Calculated properties

## Al<sub>3</sub>B<sub>4</sub> (Immm)
r2SCAN results
unit-cell volume (Z = 2): 130.2 Å³

## Ge3Te2O12 (R-3)
HSE06 results
unit-cell volume (hexagonal axes): 1445 Å³
number of formula units Z: 6

## KMgSb (P4/nmm)
LDA results
unit-cell volume: 177.1 Å³
number of atoms in the cell: 6

## K<sub>2</sub>Sr(O<sub>2</sub>)<sub>2</sub> (P-6m2)
r2SCAN results
unit-cell volume (7 atoms): 130.1 Å³
volume per atom: 18.58 Å³

## LiTiPtGa (F-43m)
LDA results
unit-cell volume: 217.8 Å³
number of formula units Z: 4

## PdCuGa<sub>4</sub> (I4/mcm)
r2SCAN results
unit-cell volume (Z = 4): 380.4 Å³

## AuCuIn<sub>4</sub> (I422)
PBEsol results
unit-cell volume (12 atoms): 244.4 Å³

## CdMn<sub>2</sub>TiO<sub>6</sub> (R3)
HSE06 results
unit-cell volume (hexagonal axes, 30 atoms): 328.3 Å³
volume per atom: 10.94 Å³

## Ta<sub>3</sub>Ru<sub>8</sub>Al<sub>3</sub>Sn<sub>2</sub> (P4/mmm)
r2SCAN+rVV10 results
unit-cell volume: 236.3 Å³
number of formula units Z: 1

## La<sub>3</sub>NbO<sub>4</sub>S<sub>3</sub> (Pna2<sub>1</sub>)
r2SCAN results
unit-cell volume: 799.9 Å³
number of formula units Z: 4

## Li<sub>2</sub>BiNbO<sub>6</sub> (R-3)
PBEsol results
unit-cell volume (hexagonal axes): 336.6 Å³
number of formula units Z: 3
volume per atom: 11.22 Å³

## LuScIn4S8 (C2/m)
PET-OMAD-S (machine-learned potential) results
unit-cell volume: 659.5 Å³
number of atoms in the cell: 28

## LaMn2Si2 (I4/mmm)
r2SCAN results
unit-cell volume: 184.9 Å³
number of atoms in the cell: 10
volume per atom: 18.49 Å³

## Cr2AlB2 (Cmmm)
r2SCAN results
unit-cell volume: 93.90 Å³
number of formula units Z: 2

## WGeO4 (Cmmm)
PET-MAD-S 1.6 (machine-learned potential) results
unit-cell volume: 122.4 Å³
number of formula units Z: 2

## AgIn<sub>3</sub> (P-6m2)
r2SCAN results
unit-cell volume (Z = 1): 94.68 Å³

## PbSiSb<sub>2</sub> (R3m)
PBE+D3(BJ) results
unit-cell volume (hexagonal axes): 415.1 Å³
number of atoms in the cell: 12

## MgCuSn (P4/nmm)
r2SCAN results
unit-cell volume: 115.9 Å³
number of atoms in the cell: 6
volume per atom: 19.32 Å³

## BaSrAu<sub>2</sub>Sn (C2)
PBEsol results
unit-cell volume (10 atoms): 278.6 Å³

## In<sub>3</sub>GaSb<sub>4</sub> (Amm2)
optPBE-vdW results
unit-cell volume: 597.1 Å³
number of formula units Z: 2
volume per atom: 37.32 Å³

## cubic perovskite CaMnO<sub>3</sub>
SCAN+rVV10 results
remark: not the ground state
unit-cell volume (Z = 1): 51.77 Å³
volume per atom: 10.35 Å³

## ScTlMo<sub>2</sub>O<sub>8</sub> (P-3m1)
PBEsol results
unit-cell volume (Z = 1): 214.7 Å³
volume per atom: 17.89 Å³

## Sr<sub>3</sub>Ag<sub>8</sub>TiNb<sub>3</sub>O<sub>13</sub> (P4/n)
r2SCAN+rVV10 results
unit-cell volume: 799.7 Å³
number of formula units Z: 2
volume per atom: 14.28 Å³

## RuNi<sub>2</sub>Al<sub>2</sub>Ge (I4/mmm)
SevenNet-0 (machine-learned potential) results
unit-cell volume (Z = 4): 308.1 Å³

## orthorhombic LaGaO3 (Pnma)
PBE results
unit-cell volume: 244.6 Å³
number of atoms in the cell: 20
volume per atom: 12.23 Å³

## CaSbO<sub>3</sub> (R3)
r2SCAN results
unit-cell volume (hexagonal axes, 30 atoms): 418.2 Å³

## TiRu2AgAl2 (Cmmm)
r2SCAN+SOC results
unit-cell volume (Z = 2): 172.1 Å³

## Zn2PN3 (Cmc21)
r2SCAN+rVV10 results
unit-cell volume (Z = 4): 248.9 Å³

## PbZnBiBr (P-6m2)
LDA results
unit-cell volume: 219.7 Å³
number of formula units Z: 2
volume per atom: 27.46 Å³

## Fe12CoGe3 (Pm-3m)
r2SCAN results
unit-cell volume: 192.0 Å³
number of atoms in the cell: 16

## C22H24S2 (P-1)
rVV10 results
unit-cell volume: 435.1 Å³
number of formula units Z: 1

## TaOs<sub>2</sub>In (Fm-3m)
r2SCAN results
unit-cell volume: 259.5 Å³
number of formula units Z: 4